AlTiMoO6 (Cmmm, #65) was studied in DFT-r2SCAN, where its cell volume V equals 362.2 Å³ and its number of atoms in the cell equals 36. Within DFT-r2SCAN, Zr3PdAu5Al3 (Imm2, #44) is found to have a unit cell volume (24 atoms) of 427.8 Å³ and a volume per atom of 17.83 Å³. Mo2GaC (C2/m, #12) was studied in DFT-PBEsol, where its unit cell volume equals 209.7 Å³ and its number of formula units Z equals 4. La2RuAlO6 (Fm-3m, #225) was studied in MACE-MPA-0 (machine-learned potential), where its unit cell volume (40 atoms) equals 474.6 Å³ and its volume per atom equals 11.86 Å³.